Calculated properties

compound & symmetry & case & functional & remark & surface formation energy [J/m²] \\
\hline
tetragonal F6KRb2Sc(001) surface & - & a half layer of Rb termination above F & r²SCAN & - & 0.38 \\
Br2Cl4PdTl2(100) surface & I4/mmm & 13.9 Å film & SG4 & doubtful: it includes the strain energy of another functional's geometry & 0.05 \\
intermetallic Li3Mg4Ni(101) surface & P4/mmm & - & r²SCAN & - & 0.84 \\
RuIrCuAl & P4mm & (110) surface, 6.1 Å film & LDA & doubtful: it includes the strain energy of another functional's geometry & 2.72 \\